First-principles data

tetragonal Cd2GeSiBi4 [I-4]
functional: r2SCAN meta-GGA
cell volume V: 547.9 Å³
number of formula units Z: 2
volume per atom: 34.24 Å³

tetragonal AlGaCu2Ca [I-4m2]
functional: r2SCAN meta-GGA
cell volume V (Z = 2): 175.3 Å³
volume per atom: 17.53 Å³

orthorhombic PdCaP [Pmc2_1]
functional: r2SCAN meta-GGA
cell volume V (Z = 4): 237.7 Å³
volume per atom: 19.81 Å³

orthorhombic Bi2S2Se [Immm]
functional: vdW-DF3-opt2
cell volume V: 297.5 Å³
number of atoms in the cell: 10

BaSe [P63mc]
functional: PBEsol+D3(BJ)
cell volume V: 320.0 Å³
number of atoms in the cell: 8

RbKN6 [I422]
functional: MACE-MPA-0 (machine-learned potential)
cell volume V: 299.4 Å³
number of formula units Z: 2

monoclinic Sn2S3 [C2/m]
functional: rev-vdW-DF2
cell volume V (Z = 2): 231.9 Å³

rhombohedral Fe3Pt2Co3 [R-3m]
functional: r2SCAN meta-GGA
cell volume V (hexagonal axes): 306.3 Å³
number of formula units Z: 3
volume per atom: 12.76 Å³